Computed values

With PET-OMAD-S (machine-learned potential), we obtain for Pt1 Si1 V6 in Pm-3 a volume of the unit cell of 103.7 Å³ and a number of atoms in the cell of 8.

With r²SCAN+D3(BJ), we obtain for Hf1 S5 Se1 Zr1 in Pm a cell volume V of 169.1 Å³ and a number of formula units Z of 1.

Calculations on Cu2 Hf1 Zr1 in P4mm with DFT-PBEsol yield a unit cell volume (4 atoms) of 66.35 Å³ and a volume per atom of 16.59 Å³.

Calculations on AgCu2Sn in P-6m2 with DFT-PBEsol yield a conventional cell volume of 69.56 Å³ and a number of atoms in the cell of 4.